First-principles data

Q: What does r2SCAN+U give for α-VO(TeO$_{3}$) (P2$_{1}$/c)?
A: The valence band effective density of states N$_{v}$ at 300 K is 7e+19 cm⁻³, the ΔE to next VB (same spin) is 0.00 eV and the energy distance to the opposite-spin VBM is 1.24 eV.